First-principles data

Calculations on the lutetium gallium telluride LuGaTe2 (Fd-3m) with a learned potential, quasi-harmonic to first order, at constant pressure, on a structure that the potential relaxed and DFT didn't yield a MLIP-predicted specific heat at constant pressure at 300 K of 100.4 J/(mol K).
Calculations on the scandium zirconium germanide ScZrGe2 (Cmcm) with a learned potential, quasi-harmonic to first order, at constant pressure, on a structure that the potential relaxed and DFT didn't yield a MLIP-predicted specific heat at constant pressure at 300 K of 94.0 J/(mol K).
With PET-OMat, quasi-harmonic to first order, at constant pressure (on a structure that the potential relaxed and DFT didn't), we obtain for the Na-Tm-Tl compound Na2TmTl5 (P4/mmm) a MLIP-predicted specific heat at constant pressure at 300 K of 206.4 J/(mol K).
Calculations on NiAs2O6 (P-31m) with PET-OMat, quasi-harmonic to first order, at constant pressure (on a structure that the potential relaxed and DFT didn't) yield a MLIP-predicted specific heat at constant pressure at 300 K of 161.1 J/(mol K).
With a learned potential, quasi-harmonic to first order, at constant pressure, on a structure that the potential relaxed and DFT didn't, we obtain for LuCo6Ni6B6 (R-3m) a MLIP-predicted specific heat at constant pressure at 300 K of 390 J/(mol K).
With a learned potential, quasi-harmonic to first order, at constant pressure, on a structure that the potential relaxed and DFT didn't, we obtain for the Tm-Ir-Hg compound Tm4IrHg3 (Im-3m) a MLIP-predicted specific heat at constant pressure at 300 K of 202.4 J/(mol K).
With a learned potential, quasi-harmonic to first order, at constant pressure, on a structure that the potential relaxed and DFT didn't, we obtain for Sr2CrB2O6 (C2/m) a MLIP-predicted specific heat at constant pressure at 300 K of 191 J/(mol K).
With a learned potential, quasi-harmonic to first order, at constant pressure, on a structure that the potential relaxed and DFT didn't, we obtain for the Na-Pd-Tl-In compound NaPdTlIn3 (Pmma) a MLIP-predicted specific heat at constant pressure at 300 K of 151.2 J/(mol K).